DFT results

According to r²SCAN, InZn₂La₂ (Cmmm, No. 65) has an energy above hull (E_hull) of 22 meV/atom, a cohesive energy Ec of 3.12 eV per atom, a DOS at the Fermi level of 0.89 per eV per atom, a Sommerfeld parameter γ from the bare DOS at EF of 10.45 mJ/(mol K²) and a density of 6.71 g/cm3.